{"compound": "VSn2Se6", "space_group": "P-31m", "method": "rev-vdW-DF2", "unit cell volume [Å³]": 218.9, "number of formula units Z": 1}
{"compound": "Ga4NAs3", "space_group": "P3m1", "method": "PET-OMAD-S (machine-learned potential)", "unit cell volume [Å³]": 157.7, "number of formula units Z": 1}
{"compound": "orthorhombic SnSi3O8", "space_group": "Imm2", "method": "rigid-ion Morse (force field)", "unit cell volume (48 atoms) [Å³]": 444.4}
{"compound": "AlB2-type TaB2", "method": "PBE+D3", "unit cell volume [Å³]": 26.97, "number of formula units Z": 1, "volume per atom [Å³]": 8.990}
{"compound": "trigonal CsSrBiBr6", "space_group": "P-31c", "method": "PET-MAD-S 1.6 (machine-learned potential)", "unit cell volume (Z = 2) [Å³]": 812.5, "volume per atom [Å³]": 45.14}
{"compound": "FeTe", "space_group": "I-4m2", "method": "r²SCAN", "unit cell volume (4 atoms) [Å³]": 112.4, "volume per atom [Å³]": 28.10}
{"compound": "AgIn2NiSb2", "space_group": "F222", "method": "MACE-MPA-0 (machine-learned potential)", "unit cell volume [Å³]": 525.2, "number of atoms in the cell": 24, "volume per atom [Å³]": 21.88}
{"compound": "cubic TiO2", "space_group": "Pm-3m", "method": "r2SCAN+rVV10", "unit cell volume [Å³]": 525.3, "number of formula units Z": 13}